First-principles data

When interstitial Cu in 4H-ZnS (P63mc) is calculated with the study of a defect in DD-RSH-CAM (with r2SCAN's lattice and size correction), the depth of the defect donor level below the conduction band edge (DD-RSH-CAM functional) is 0.05 eV and the DD-RSH-CAM depth of the defect's deepest level from the nearer band edge is 0.05 eV.
When a chlorine interstitial (Cl_i) in TeF4 (P2_12_12_1) is calculated with the study of a defect in DD-RSH-CAM (with r2SCAN+rVV10's lattice and size correction), the depth of the defect donor level below the conduction band edge (DD-RSH-CAM functional) is 4.63 eV, the acceptor charge transition level (CTL) of the defect above EV in DD-RSH-CAM is 3.75 eV and the DD-RSH-CAM depth of the defect's deepest level from the nearer band edge is 3.75 eV.